Calculated properties

formula  space group  case  theory  result
HfNb₂C₃  P-3m1, No. 164  -  DFT (PBEsol)  ρ0λ within the basal plane 11.20 10⁻¹⁶ Ω m²; product of resistivity and electron mean free path along the c direction 12.84 10⁻¹⁶ Ω m²; Voigt-Reuss-Hill Poisson ratio ν_VRH 0.212; longitudinal sound velocity vl (polycrystalline) 7.701 km/s; shear sound speed (polycrystalline) 4.658 km/s; Debye temperature ΘD from the average sound velocity 681.3 K
LaTa₂Ir₂  I4/mmm, No. 139  -  DFT (PBEsol)  ρ0λ within the basal plane 10.53 10⁻¹⁶ Ω m²; product of resistivity and electron mean free path along the c direction 19.04 10⁻¹⁶ Ω m²; Voigt-Reuss-Hill Poisson ratio ν_VRH 0.344; longitudinal sound velocity vl (polycrystalline) 4.171 km/s; shear sound speed (polycrystalline) 2.032 km/s; Debye temperature ΘD from the average sound velocity 247.2 K
SrNiCuSi  R3m  -  DFT (PBEsol)  ρ0λ within the basal plane 9.601 10⁻¹⁶ Ω m²; Voigt-Reuss-Hill Poisson ratio ν_VRH 0.295; longitudinal sound velocity vl (polycrystalline) 4.889 km/s; shear sound speed (polycrystalline) 2.637 km/s; Debye temperature ΘD from the average sound velocity 331.3 K
Y₃Li₂Ag  P4/mmm, No. 123  -  DFT (PBEsol)  ρ0λ within the basal plane 12.59 10⁻¹⁶ Ω m²; product of resistivity and electron mean free path along the c direction 20.87 10⁻¹⁶ Ω m²; Voigt-Reuss-Hill Poisson ratio ν_VRH 0.272; longitudinal sound velocity vl (polycrystalline) 4.017 km/s; shear sound speed (polycrystalline) 2.248 km/s; Debye temperature ΘD from the average sound velocity 257.8 K
ordered Sn₀.₅Ge₀.₅P₀.₅As₀.₅  R3m, No. 160  fixed ZnGePAs cell  r2SCAN meta-GGA  ρ0λ within the basal plane 9.191 10⁻¹⁶ Ω m²; product of resistivity and electron mean free path along the c direction 9.479 10⁻¹⁶ Ω m²
CaIrGaSi  R3m  -  r2SCAN meta-GGA  ρ0λ within the basal plane 10.64 10⁻¹⁶ Ω m²; product of resistivity and electron mean free path along the c direction 16.10 10⁻¹⁶ Ω m²
TiGaAl  P-6m2, No. 187  -  DFT (PBEsol)  ρ0λ within the basal plane 15.36 10⁻¹⁶ Ω m²; product of resistivity and electron mean free path along the c direction 7.514 10⁻¹⁶ Ω m²
Ta₂Ge  I4/mmm, No. 139  -  DFT (PBEsol)  ρ0λ within the basal plane 14.40 10⁻¹⁶ Ω m²; product of resistivity and electron mean free path along the c direction 9.177 10⁻¹⁶ Ω m²